Simulation summary

Ir₂CuPtAl₄ [C222, #21] | vdW-DF3-opt1 | volume of the unit cell (16 atoms) 220.3 Å³
Ca2Y2S5 [Amm2] | r2SCAN+rVV10 | unit cell volume (36 atoms) 855.7 Å³